Q: What does PBEsol give for Rb (elemental rubidium) (I4/mmm)?
A: The cell volume is 173.0 Å³, the number of atoms in the cell is 2 and the volume per atom is 86.49 Å³.

Q: What does PET-OMat-S (machine-learned potential) give for HfZr3N4 (C2/m)?
A: The cell volume is 384.7 Å³, the number of formula units Z is 4 and the volume per atom is 12.02 Å³.

Q: What does HSE06 give for KAuBi (P6_3/mmc)?
A: The cell volume (Z = 2) is 207.5 Å³.

Task: estimate the RPBE result for Ag (Fm-3m).
Answer: cell volume (4 atoms) 74.72 Å³